Calculated properties

Ge$_3$As$_2$Te$_6$ [C2/m, no. 12] was studied in HSE06 with spin-orbit coupling, where its valley splitting of the valence edge in HSE06 equals 0.000 meV, its share of Rashba's pattern in the conduction edge's spins in HSE06 equals 0.00 % and its share of Rashba's pattern in the valence edge's spins in HSE06 equals 0.00 %.